First-principles data

| Crystal | Symmetry | Theory | Remark | Result |
|---|---|---|---|---|
| quartz-type BPO4 | P3121 | r2SCAN meta-GGA | - | wavenumber of the most intense infrared band 1067 cm-1; intensity of the strongest IR band 1750 km/mol; ΣI_IR 6504 km/mol; highest polar LO phonon frequency 1305 cm-1 |
| β-K2SO4-type Tl₂SeO₄ | - | HSE06 hybrid DFT | it relaxed far from the starting structure | calculated smallest valence-to-conduction band separation at the same k-point 4.80 eV |